First-principles data

Task: estimate the revPBE result for K2AgNbS4 (Fddd, No. 70).
Answer: conventional cell volume 1987 Å³ and number of formula units Z 8